DFT results

trigonal cesium lanthanum tungsten oxide (CsLaW2O8) (space group P-3m1) by r²SCAN → volumetric mass density 4.62 g/cm³, decomposition energy (negative if stable) 58 meV per atom, energy of cohesion 6.31 eV per atom
rhombohedral Li-Ga compound Li3Ga2 (space group R-3m) by GGA-PBE → D(E) averaged from about 0.2 eV below to about 0.2 eV above EF 0.194 states/eV per atom
O3-NaCoO2 (space group R-3m), -4.5% uniaxial strain along [0001] by GGA-PBEsol (remark: doubtful) → static dielectric constant 10.8
tetragonal AlBN2 (space group P-4m2), +2% biaxial strain in the (110) plane by r²SCAN → electron effective mass m* 0.40 m_e